crystal, space group, case, method, result
Cs₄Te₃S₃(010), P2₁, -, r²SCAN+rVV10, surface energy γ 0.25 J/m2
CsCl-type CaPd, -, -, r2SCAN, free-carrier plasma energy without interband screening 4.81 eV; lowest plasmon energy 9.72 eV; −ε_1/ε_2 at 633 nm 1.5; fraction of incident sunlight absorbed by an opaque specimen 31 %; visible light transmittance of a 10 nm film 50 %; absorptive part ε_2 of the interband dielectric function averaged from 800 to 2500 nm 39
K₂InBiBr₆, R3, -, TM, V/N 37.6 A^3/atom
AuIn2, Fm-3m, "Li substituting for Au, 1 in 8", LDA, ΔE_sub 0.57 eV